DFT results

compound	space group	method	highest longitudinal-optic (LO) polar mode frequency [cm-1]
Rb2Zn(H2P2O7)2·2H2O	P-1	r2SCAN	3492
rhombohedral InAlSb2	R3m, No. 160	r2SCAN and r2SCAN+rVV10	323
triclinic WO3	P-1	r2SCAN	1047
orthorhombic Zr3WN6	Cmc21, No. 36	r2SCAN	946
monoclinic PbCu2O2	C2/c, No. 15	r2SCAN	626
orthorhombic SrMgO2	Pnma, No. 62	r2SCAN	687
BaCu3InS4	Ama2	r2SCAN	344